Computed values

Mo3Rb2CsF12 (R-3m) was studied in r²SCAN+U, where its E_hull equals 28 meV/atom and its ρ equals 4.01 g cm⁻³.
HfPbF6 (Cmme) was studied in r²SCAN, where its E_hull equals 0.0 meV/atom, its cohesion energy equals 5.35 eV atom⁻¹, its ρ equals 7.42 g cm⁻³ and its SOC-corrected formation energy equals -3.492 eV atom⁻¹.
Na2FrF3 (I4/mmm) was studied in r²SCAN, where its E_hull equals 31 meV/atom, its ρ equals 5.08 g cm⁻³ and its SOC-corrected formation energy equals -2.857 eV atom⁻¹.
Within r²SCAN+rVV10, TlLi2Na3I6 (C2/m) is found to have an E_hull of 35 meV/atom, a cohesion energy of 2.75 eV atom⁻¹, a ρ of 4.43 g cm⁻³ and a SOC-corrected formation energy of -1.252 eV atom⁻¹.
HfAgKS3 (P2_1/m) was studied in r²SCAN, where its E_hull equals 8 meV/atom, its cohesion energy equals 4.53 eV atom⁻¹, its ρ equals 4.97 g cm⁻³ and its SOC-corrected formation energy equals -1.369 eV atom⁻¹.
VTaTh2N6 (P2_1/c) was studied in r²SCAN, where its E_hull equals 47 meV/atom, its cohesion energy equals 6.88 eV atom⁻¹, its ρ equals 10.49 g cm⁻³ and its SOC-corrected formation energy equals -1.554 eV atom⁻¹.
NaNpCl5 (C2/c) was studied in r²SCAN+rVV10, where its E_hull equals 53 meV/atom, its cohesion energy equals 3.94 eV atom⁻¹, its ρ equals 3.48 g cm⁻³ and its SOC-corrected formation energy equals -2.132 eV atom⁻¹.
Within r²SCAN+rVV10, C4H6FKN2O6S (P-1) is found to have an E_hull of 135 meV/atom, a cohesion energy of 4.59 eV atom⁻¹ and a ρ of 2.11 g cm⁻³.
CrVO4-type VPO4 was studied in r²SCAN+U, where its E_hull equals 0.0 meV/atom and its ρ equals 3.75 g cm⁻³.
Within r²SCAN+rVV10, HgZr2I4 (C2/m) is found to have an E_hull of 75 meV/atom, a cohesion energy of 3.47 eV atom⁻¹, a ρ of 6.00 g cm⁻³ and a SOC-corrected formation energy of -0.802 eV atom⁻¹.
Within r²SCAN+rVV10, C6H11NO2 (P2_1/c) is found to have an E_hull of 103 meV/atom, a cohesion energy of 4.48 eV atom⁻¹ and a ρ of 1.41 g cm⁻³.
ZrSc2K2S6 (C2/m) was studied in r²SCAN+rVV10, where its E_hull equals 0.0 meV/atom, its cohesion energy equals 5.17 eV atom⁻¹ and its ρ equals 2.79 g cm⁻³.
Within r²SCAN+rVV10, ThCuTlSe3 (Cmcm) is found to have an E_hull of 0.0 meV/atom, a cohesion energy of 4.71 eV atom⁻¹, a ρ of 7.57 g cm⁻³ and a SOC-corrected formation energy of -1.192 eV atom⁻¹.
Within r²SCAN, PdNaKF6 (P312) is found to have an E_hull of 20 meV/atom, a cohesion energy of 3.53 eV atom⁻¹ and a ρ of 3.11 g cm⁻³.
ScAgTe2 (R-3m) was studied in r²SCAN+rVV10, where its E_hull equals 62 meV/atom, its cohesion energy equals 3.97 eV atom⁻¹, its ρ equals 6.41 g cm⁻³ and its SOC-corrected formation energy equals -0.860 eV atom⁻¹.
Within r²SCAN, BeMgSe2 (Cm) is found to have an E_hull of 60 meV/atom, a cohesion energy of 3.79 eV atom⁻¹ and a ρ of 3.71 g cm⁻³.
Within r²SCAN, HoAgSe2 (I41md) (remark: 4f levels left out) is found to have an E_hull of 35 meV/atom and a ρ of 7.33 g cm⁻³. When HoAgSe2 (I41md) is measured, the density is 7.42 g/cm³ (tetragonal, AgYbS2 type, X-ray).
Within r²SCAN+rVV10, CdHg2MgSe4 (I-42m) is found to have an E_hull of 28 meV/atom, a cohesion energy of 2.58 eV atom⁻¹, a ρ of 6.32 g cm⁻³ and a SOC-corrected formation energy of -0.654 eV atom⁻¹.
Within r²SCAN+U, PuLiK2Cl5 (Cmc2_1) is found to have an E_hull of 13 meV/atom and a ρ of 3.37 g cm⁻³.
K2Ag2SnTe4 (Fmm2) was studied in r²SCAN+rVV10, where its E_hull equals 1 meV/atom, its cohesion energy equals 3.00 eV atom⁻¹, its ρ equals 5.39 g cm⁻³ and its SOC-corrected formation energy equals -0.589 eV atom⁻¹. As measured, K2Ag2SnTe4 (tetragonal) has a density of 5.417 g/cm³ (single crystal, calculated from X-ray cell).
Within r²SCAN, AsP2BrO8 (C2/m) is found to have an E_hull of 57 meV/atom, a cohesion energy of 4.39 eV atom⁻¹ and a ρ of 3.41 g cm⁻³.
L-cysteine form I (C3H7NO2S) was studied in r²SCAN+rVV10, where its E_hull equals 119 meV/atom, its cohesion energy equals 4.25 eV atom⁻¹ and its ρ equals 1.56 g cm⁻³.
Al3O3(PO4) (R3m) was studied in r²SCAN, where its E_hull equals 18 meV/atom, its cohesion energy equals 6.14 eV atom⁻¹ and its ρ equals 3.34 g cm⁻³.
C8H15N3S (P-1) was studied in r²SCAN+rVV10, where its E_hull equals 135 meV/atom, its cohesion energy equals 4.35 eV atom⁻¹ and its ρ equals 1.33 g cm⁻³.